Computed values

Calculations on PtAu in P-6m2 with RPBE yield a volume of the conventional unit cell of 34.32 Å³ and a number of atoms in the cell of 2. Calculations on Cu<sub>2</sub>Te<sub>2</sub>S in C2/m with r²SCAN yield a cell volume V (20 atoms) of 453.1 Å³. With SevenNet-0 (machine-learned potential), we obtain for Sr<sub>4</sub>SnPbO<sub>8</sub> in C2/m a unit-cell volume (Z = 2) of 450.0 Å³. With HSE06, we obtain for post-perovskite MgGeO3 in Cmcm a unit-cell volume (Z = 4) of 181.3 Å³. Calculations on PaSc<sub>5</sub>C<sub>5</sub> in Cm with r²SCAN yield a conventional cell volume (22 atoms) of 331.8 Å³ and a volume per atom of 15.08 Å³. Calculations on W<sub>2</sub>Te<sub>5</sub>Se in P1 with rVV10 yield a volume of the conventional unit cell (16 atoms) of 420.3 Å³. With r²SCAN, we obtain for K<sub>2</sub>Ag<sub>2</sub>CuPdS<sub>4</sub> in Cm (remark: doubtful: the cell's symmetry or starting geometry may have kept it from a lower structure) a volume of the unit cell (Z = 2) of 411.1 Å³. With AM05, we obtain for CdPbAsSb in I2<sub>1</sub>2<sub>1</sub>2<sub>1</sub> a unit cell volume (16 atoms) of 527.1 Å³. Calculations on AuNbSe<sub>4</sub> in C2/m with r2SCAN+rVV10 yield a unit cell volume (144 atoms) of 3324 Å³ and a volume per atom of 23.08 Å³. With LAK, we obtain for SrY<sub>2</sub>O<sub>4</sub> in Fd-3m a unit-cell volume of 960.1 Å³, a number of atoms in the cell of 56 and a volume per atom of 17.14 Å³. Calculations on La<sub>3</sub>Ge<sub>2</sub>N<sub>6</sub> in I4/mmm with r²SCAN yield a unit cell volume (Z = 2) of 308.7 Å³. Calculations on InAl2GaAs2P2 in Pmm2 with HSE06 yield a unit cell volume of 182.4 Å³ and a number of formula units Z of 1. Calculations on InGa<sub>5</sub>B<sub>2</sub>P<sub>8</sub> in R3m with GFN1-xTB (tight binding) yield a volume of the conventional unit cell (hexagonal axes) of 971.6 Å³, a number of atoms in the cell of 48 and a volume per atom of 20.24 Å³. With PBE, we obtain for HfZrNb<sub>2</sub>S<sub>8</sub> in C2/m a volume of the unit cell of 519.5 Å³, a number of formula units Z of 2 and a volume per atom of 21.65 Å³. Calculations on La<sub>2</sub>UO<sub>6</sub> in P2<sub>1</sub>2<sub>1</sub>2<sub>1</sub> with r²SCAN yield a cell volume V (36 atoms) of 588.2 Å³ and a volume per atom of 16.34 Å³. With optB86b-vdW, we obtain for BiSCl in Pnma a conventional cell volume of 321.1 Å³ and a number of formula units Z of 4.